Calculated properties

[DFT-r2SCAN] BeBa2N2 (space group I4/mmm), under uniaxial strain of +1.5% in the [100] direction: minimum optical phonon frequency ω_min at the Γ point (imaginary modes negative) = 71.85 1/cm
[DFT-r2SCAN] Ga2ZnIr4Sc (space group P4/mmm): volume per atom = 14.3 A^3/atom
[DD-RSH-CAM] tetragonal BaO2, against: CdTe: calculated band gap energy E_g from DD-RSH-CAM = 5.65 eV
[DFT-r2SCAN] NbW9 (space group P4/mmm), (215) surface: γ_surf = 3.63 J m-2
[DFT-r2SCAN] CsHS2O7 (space group P-1): r2SCAN band gap without spin-orbit coupling = 6.31 eV
[DFT-HSE06] SbSO (space group I4/mmm) (remark: doubtful): calculated VBM–CBM gap = 0.37 eV
[r²SCAN+rVV10] Np3ScK4Se8 (space group R-3m): energy above the convex hull = 12 meV/atom, crystal binding energy relative to isolated atoms = 4.58 eV/atom, calculated density = 5.49 g/cc, formation energy per atom including spin-orbit coupling = -1.776 eV/atom
[DFT-r2SCAN] ordered In0.5Ga0.5O (space group R-3m), T/K = 300: third-order force as a percentage of the second-order force for classical thermal displacements = 16, Γ_4ph as a percentage of Γ_total for heat-carrying phonons = 7, coherences' conductivity κ_C as a percentage of total lattice thermal conductivity = 1
[DFT-r2SCAN] Mn3Ta3C (space group I41md): ΔE_f = -0.32 eV/atom
[DFT-r2SCAN] Al2ZnSe2S2 (space group C2), T/K = 600: third-order force as a percentage of the second-order force for classical thermal displacements = 24, Γ_4ph as a percentage of Γ_total for heat-carrying phonons = 12, coherences' conductivity κ_C as a percentage of total lattice thermal conductivity = 2
[r²SCAN+U] V2CrCsO7 (space group P2/c), T/K = 600: 50% quantile of the κ_L-weighted phonon frequency distribution = 74 1/cm, 90% quantile of the κ_L-weighted phonon frequency distribution = 365 1/cm
[r²SCAN+rVV10 shifted to the HSE06 gap] RbLaTiSe4 (space group P21/m): calculated blueshift of the absorption onset from the bandgap = 0.20 eV, photon energy at which the direct absorption coefficient reaches 10 μm⁻¹ = 2.97 eV, linear absorption coefficient (direct transitions, 589 nm) = 0.00 per μm, photovoltaic efficiency limit of a 0.5 μm film from direct optical transitions = 8.0 %